- monoclinic RuSrO3 [P2_1/m]: r2SCAN and HSE06 ε_inf 5.01, ionic dielectric constant ε_ion 7.80, RI 2.24, optical anisotropy Δn 0.437, reflectivity below the band gap 0.146, electronic polarizability volume 8.93 Å³ per formula unit
- hexagonal BeNaSb [P6_3/mmc]: HSE06+SOC undoped Seebeck coefficient α at 900 K (scattering rate ∝ DOS) 580 μV K⁻¹
- tetragonal SnO2(100)/cubic Sc2O3(100) stack: r2SCAN+rVV10 work of interfacial separation 1.28 J m-2, shortest distance across the interface 1.97 angstrom, interfacial dipole energy 0.52 eV
- tetragonal Al4Au3NiLa2 [P-4m2]: DFT-r2SCAN ρλ along the worst axis 31.9 ×10⁻¹⁶ Ω m²
- triclinic ZrCaGeO5 [P-1]: DFT-HSE06 calculated Eg^dir 5.68 eV, bandgap calculated with spin–orbit coupling (SOC) 5.67 eV
- monoclinic Be2HgBaF8 [C2/m]: DFT-r2SCAN Ba 5p electron count per atom (filled states) 5.9, barium 5p band centre (filled states only, valence band top at zero) -9.18 eV, Hg 5d electron count per atom (filled states) 9.9, mercury 5d band centre (filled states only, valence band top at zero) -3.22 eV, F 2p electron count per atom (filled states) 5.7, fluorine 2p band centre (filled states only, valence band top at zero) -2.20 eV
- monoclinic NaGeNbO5 [P2_1/c]: DFT-r2SCAN elastic constant C46 14.3 GPa
- chalcopyrite BeGeP2, antisite Ge on the Be sublattice (Ge_Be): r2SCAN with HSE06 band edges (remark: further charges may be stable) double donor level (2+/+) above Ev 1.43 eV, double donor level (2+/+) below Ec 0.19 eV, donor level (+/0) above Ev 1.57 eV, donor level (+/0) below Ec 0.05 eV
- Magnéli phase V5O9: r2SCAN+U λ at the reflectance dip 520 nm, reflectance at the dip minimum 13 %
- hexagonal ZrNi3(10-10) contact on tetragonal XeF2(101): r2SCAN+rVV10 with HSE06 band edges (remark: this method failed a lab check: a barrier's change between two metals on one substrate) Schottky barrier height for electrons 0.617 eV, Schottky barrier height for holes 3.26 eV
- high boracite (Mg3B7O13Cl): DFT-r2SCAN (remark: has imaginary modes) most negative phonon frequency -111 1/cm, ω_max 1300 1/cm, frequency of the uppermost LO branch as q → 0 1277 1/cm
- monoclinic Ti4C3As [C2/m]: DFT-PBEsol volume 11.5 Å^3/atom